DFT results

compound; symmetry; method; remark; result
alpha-V2Zn2O7; C2/c, No. 15; r2SCAN; -; "cell volume 579.5 Å³; number of atoms in the cell 44; volume per atom 13.17 Å³"
NaNbO3; Pm-3m; MACE-MPA-0 (machine-learned potential); -; "volume of the unit cell 64.41 Å³; number of formula units Z 1"
TaRuBa2O6; P4/mmm, No. 123; SevenNet-l3i5 (machine-learned potential); -; unit-cell volume (Z = 1) 138.0 Å³
TcTl2Br5Cl; I4mm, No. 107; r2SCAN+rVV10; -; conventional cell volume (Z = 2) 522.9 Å³
Fe8SbAs2P; Imm2, No. 44; r2SCAN; doubtful; "unit-cell volume 344.7 Å³; number of atoms in the cell 24"
BiSnSrBaO6; F-43m, No. 216; r2SCAN; -; "unit-cell volume (40 atoms) 607.0 Å³; volume per atom 15.18 Å³"
PdRb2OSe; Imm2, No. 44; rev-vdW-DF2; -; unit cell volume (10 atoms) 242.5 Å³
Os2La4Si2SbO2Br; P4/nmm, No. 129; r2SCAN+rVV10; -; "volume of the conventional unit cell 512.9 Å³; number of formula units Z 2"
CrCuO4; C2/c, No. 15; r2SCAN+U+rVV10; -; "unit cell volume 283.2 Å³; number of atoms in the cell 24"
YOI; P4/nmm; r2SCAN+D3; -; volume of the conventional unit cell (6 atoms) 142.0 Å³
TiCu3LiS4; P-43m, No. 215; HISS; -; "unit-cell volume 167.4 Å³; number of atoms in the cell 9; volume per atom 18.60 Å³"
GeSiO4; Cmmm, No. 65; PBEsol; -; "volume of the conventional unit cell 103.5 Å³; number of formula units Z 2; volume per atom 8.624 Å³"
SnGa2GeS6; Fdd2, No. 43; r2SCAN+rVV10; -; "volume of the unit cell 3778 Å³; number of atoms in the cell 160"
Pt2LaB2C; I4/mmm, No. 139; r2SCAN; -; "unit-cell volume (12 atoms) 162.1 Å³; volume per atom 13.51 Å³"
HfSi2GeO8; Cmm2, No. 35; r2SCAN; -; volume of the unit cell (24 atoms) 223.7 Å³
Ti4HfN5; I4/m, No. 87; PBE; -; "unit-cell volume (20 atoms) 201.6 Å³; volume per atom 10.08 Å³"
Ti5Ge3; P63/mcm, No. 193; revTPSS; -; "unit cell volume 251.7 Å³; number of formula units Z 2; volume per atom 15.73 Å³"
Zr2VW3; Cmmm; PBEsol; -; "unit cell volume 200.5 Å³; number of formula units Z 2; volume per atom 16.70 Å³"
SiSn; Imm2; PBEsol; -; "unit cell volume 321.1 Å³; number of formula units Z 6"
Na3Cl2F; I4/mmm, No. 139; SevenNet-0+D3(BJ) (machine-learned potential); -; "unit-cell volume 229.3 Å³; number of formula units Z 2"
CaSrSiSe2S2; Pnma, No. 62; r2SCAN; -; "unit-cell volume (Z = 4) 796.9 Å³; volume per atom 28.46 Å³"
AuNaSe2; P21/c, No. 14; PBEsol; -; "volume of the conventional unit cell 380.2 Å³; number of formula units Z 4"
cubic diamond (C); -; MS0; -; "unit cell volume 44.97 Å³; number of atoms in the cell 8; volume per atom 5.622 Å³"
CaSnZr2O6; P4/mmm; MACE-MPA-0 (machine-learned potential); -; "cell volume 145.4 Å³; number of formula units Z 1"